Computed values

formula  symmetry  functional  result
SnGe3  P3m1  GGA-PBEsol  volume of the unit cell (4 atoms) 102.7 Å³; volume per atom 25.68 Å³
fluorite-type Al2Cu  -  EAM (force field)  volume of the unit cell 182.1 Å³; number of formula units Z 4; volume per atom 15.17 Å³